We ran r²SCAN+rVV10 on Mg₂Be₃Te₅ (space group P2₁, no. 4) and found that its magnetic moment per formula unit is 0.00 μB.
We ran r²SCAN on Zr3Fe8Ga (space group R3m) and found that its magnetic moment is 15.21 μB per formula unit.
We ran GGA-PBE on W2MnFe (space group P4/mmm) and found that its total spin moment is 2.23 μB/formula unit.
When Ca5MgZn (space group P4/mmm) is calculated with r²SCAN, the magnetic moment is 0.95 μB per formula unit.
We ran r²SCAN on TaNbO₄ (space group P2₁, no. 4) and found that its magnetic moment per formula unit is 0.00 μB.
When MnCoSe₂ (space group P-4m2, no. 115) is calculated with HSE06 (remark: doubtful; other calculations of this phase find no net moment), the total spin moment is 2.0 μB/formula unit.
We ran r²SCAN on NaCu₃O₄ (space group P4/mmm, no. 123) and found that its total spin moment is 0.00 μB/formula unit.
We ran LDA (VWN) on B20 MnSi (space group P213) and found that its magnetic moment is 0.92 μB/formula unit.